Calculated properties

trigonal RbSrAsCl₆ (P312) was studied in r2SCAN+rVV10, where its electron band mass equals 1.70 mₑ. Within r2SCAN+rVV10+SOC, trigonal ZrPtS₃Te (P3m1) ((0001)-plane biaxial strain: +1%) is found to have an elastic strain energy of 2.209 meV atom⁻¹ and a half-trace of the in-plane stress tensor (compression negative) of 1.565 GPa. tetragonal ordered PdIn₀.₅Al₀.₅ (P4/mmm) was studied in DFT-r2SCAN, where its shear modulus of elasticity equals 47 GPa and its Young's modulus of elasticity equals 128 GPa. cubic NbRuAs (F4̄3m) was studied in r2SCAN shifted to the HSE06 gap, where its direct absorption coefficient at 589 nm equals 0.00 per μm and its ideal solar cell efficiency for a 0.5 μm thick absorber with direct absorption only equals 4.3 %. Within DFT-HSE06, monoclinic K₄NiPdSe₄ (C2/m) (in the K₄NiPdTe₄ lattice) is found to have a calculated energy gap of 1.31 eV. Within r2SCAN+rVV10, melt-quenched amorphous InSnAlOx (In:Sn:Al = 79:12:9) (remark: a learned potential made the glass) is found to have a density of 6.610 g/cm³, a Young's modulus of elasticity of 107.513 GPa, a mean coordination of the cations of 5.624, a bond length averaged over all bonds of 2.124 Å and a formation energy per atom (E_form) of -1.904 eV atom⁻¹. Within rigid-ion Morse (force field), rhombohedral ordered Mg₀.₅Zn₀.₅O (R3m) (uniaxially strained by -1.5% along [112̄0]) is found to have a mean atomic volume of 11.8 Å3/atom. Ta6Ga5 (P63/mmc) was studied in DFT-r2SCAN, where its plasma energy equals 2.90 eV, its RMS Fermi velocity equals 3.35 ×10⁵ m/s, its resistivity–mean free path product (ρλ) equals 21.5 ×10⁻¹⁶ Ω m², its smallest intraband plasma frequency equals 2.69 eV, its plasma frequency along the direction where it is highest equals 3.27 eV and its ρλ product along the best axis equals 17.7 ×10⁻¹⁶ Ω m². Within DFT-r2SCAN, La2Ni2Pd (P4/mbm) is found to have a palladium 4d occupation number per atom of 9.3 and a band center ε_4d − E_F of occupied Pd states of -2.86 eV. monoclinic CaNiP₄O₁₂ (C2/c) (at a temperature of 300 K) was studied in r2SCAN+U, where its median heat-carrier speed equals 2.5 km s⁻¹. an orthorhombic CuMgVO₄(112) slab (Cmcm) (terminated by 2 O over O, from the bulk band edges) was studied in DFT-HSE06, where its surface ionisation energy equals 5.86 eV. Substitutional Mn on the Sb site (Mn_Sb) in monoclinic BiSbTe₃ (P2/m) was studied in r2SCAN+rVV10 with HSE06 band edges (remark: further charges may be stable), where its unpaired-spin count for q = -1 equals 5. A S monovacancy (V_S) in 1T-platinum disulfide was studied in r2SCAN+rVV10 with HSE06 band edges, where its no-phonon line energy for hole trapping by the defect in charge state -1 equals 0.82 eV, its Franck-Condon shift d_FC for capture of a hole by a center of charge -1 equals 0.15 eV, its average phonon energy ⟨ħω⟩ for hole trapping at a defect of charge -1 equals 30 meV and its luminescence peak if a centre of charge -1 captures a hole radiatively equals 0.67 eV. monazite-type calcium sulfate was studied in GW (G0W0@r2SCAN), where its calculated energy gap equals 9.77 eV. SrNiRuGa2 (I-4m2) was studied in DFT-r2SCAN, where its ε_2^inter(3 eV) equals 8.5 and its ε_2^inter(5 eV) equals 4.4. Sr vacancy in SrY2O4 (Pnma) was studied in r2SCAN with HSE06 band edges (remark: further charges may be stable), where its emission linewidth at room temperature for electron capture by the -1 charge state equals 0.68 eV. Ti4FeCo (P4/mmm) was studied in DFT-r2SCAN, where its bare conduction-electron plasma energy E_p equals 3.90 eV, its minimum Drude plasma frequency over polarization directions equals 3.35 eV, its lowest bulk plasmon energy equals 10.02 eV, its solar absorptance of an opaque sample equals 42 %, its luminous transmittance of a 10 nm thick film equals 18 % and its hyperbolic window width equals 0.00 eV. tetragonal IrPtZn₅ (P4/mmm) was studied in DFT-r2SCAN, where its average QTAIM charge of Ir equals -1.15 e, its average QTAIM charge of Pt equals -1.06 e and its average QTAIM charge of Zn equals 0.44 e. Within DFT-r2SCAN, TaNb14Zn (P4/mmm) is found to have an ε_2^inter(0.5 eV) of 109, an ε_2^inter(0.75 eV) of 70, an ε_2^inter(1 eV) of 56, an ε_2^inter(1.25 eV) of 39, an ε_2^inter(1.5 eV) of 35 and an ε_2^inter(2 eV) of 23. SrMg(111) on top of PbI₂(0001) [4H polytype] was studied in r2SCAN+rVV10, where its minimum distance across the interface d_min equals 2.90 Å and its interface dipole equals -2.33 eV. Within r2SCAN+rVV10, P63/mmc Ti(10-11) on Cmm2 V2MoO8(010) is found to have a minimum distance across the interface d_min of 1.92 Å and an interface dipole of -2.32 eV. Within r2SCAN+U, trigonal MgNi₂F₆ (P3̄1m) is found to have a shear modulus of elasticity of 51 GPa and a Young's modulus of elasticity of 131 GPa. α-B2O3 (P3121) was studied in HSE06 with spin-orbit coupling where it matters, at 300 K, where its m*_DOS,h (HSE06) equals 23.37 mₑ. Within HSE06+D3(BJ), hexagonal Ti₃Se₄Te₂ (P6̄m2) (remark: doubtful: it includes the strain energy of another functional's geometry) is found to have a formation enthalpy of -0.96 eV atom⁻¹. α-quartz silica was studied in DFT-r2SCAN, where its VBM shift per unit temperature at room temperature excluding lattice expansion equals 0.37 meV/K, its VBM ZPR (fixed lattice) equals 452 meV and its VBM renormalization at room temperature without thermal expansion equals 512 meV. Within DFT-r2SCAN, SrCu4P3 (P4/mmm) is found to have a bare conduction-electron plasma energy E_p of 4.19 eV, a lowest bulk plasmon energy of 16.48 eV, a solar absorptance of an opaque sample of 57 %, a luminous transmittance of a 10 nm thick film of 43 %, a hyperbolic window width of 0.00 eV and an absorptive part ε_2 of the interband dielectric function averaged from 800 to 2500 nm of 8.9. tetragonal CaSc₂Au₃ (P4/mmm) was studied in DFT-r2SCAN, where its plasma energy equals 5.00 eV, its RMS Fermi velocity equals 5.84 ×10⁵ m/s, its resistivity–mean free path product (ρλ) equals 12.3 ×10⁻¹⁶ Ω m², its smallest intraband plasma frequency equals 3.17 eV, its plasma frequency along the direction where it is highest equals 5.70 eV and its ρλ product along the best axis equals 10.0 ×10⁻¹⁶ Ω m². tetragonal Ca₃ZrRh₄ (P4/mmm) was studied in DFT-r2SCAN, where its bare conduction-electron plasma energy E_p equals 4.83 eV, its lowest bulk plasmon energy equals 10.99 eV, its Q_LSP (−ε′/ε″) at 633 nm equals 0.57, its solar absorptance of an opaque sample equals 38 %, its luminous transmittance of a 10 nm thick film equals 40 % and its hyperbolic window width equals 0.00 eV. Within N12, La8Se3S9 (Pm) is found to have a direction-averaged hole mass m_h (harmonic mean) of 0.620 mₑ and a mixing enthalpy with respect to Pnma La₂S₃ and Pnma La₂Se₃ of 5.047 meV atom⁻¹. Within DFT-r2SCAN, V3AsN (Cmcm) is found to have a magnetic moment of 0.00 μ_B/atom. a tetragonal ordered Ge₀.₅Si₀.₅O₂(112) slab (I4̄) (terminated by O over 2 O, from the bulk band edges) was studied in DFT-HSE06, where its surface ionisation energy equals 10.87 eV. monoclinic CuBeGaSe₃ (Cm) was studied in perturbation theory (r2SCAN), where its high-frequency dielectric constant ε_∞ used in the AMSET calculation equals 7.7.